{"formula": "SnSi3", "sg": "P3m1", "xc": "PBEsol", "theoretical bandgap [eV]": 0.00}
{"formula": "Ga2AlBP3Sb", "sg": "P3m1", "case": "1 + 1 superlattice", "xc": "HSEsol", "theoretical bandgap [eV]": 0.00}
{"formula": "ZnGeP₀.₇₅As₁.₂₅", "sg": "#122", "case": "random substitutional alloy", "xc": "HSE06", "theoretical bandgap [eV]": 1.49}
{"formula": "Sc₂CF₂", "sg": "#164", "xc": "HSE06", "theoretical bandgap [eV]": 1.86}